Calculated properties

Task: estimate the r2SCAN+rVV10 shifted to the HSE06 gap result for C$_{28}$H$_{24}$CoN$_{6}$O$_{8}$ (space group P$\bar{1}$).
Answer: index of refraction at 589 nm for light polarized 33° from the c-axis 1.62, n(589 nm) at 39° from the b axis 1.68 and refractive index at 589 nm in a direction 31° from the a axis 1.92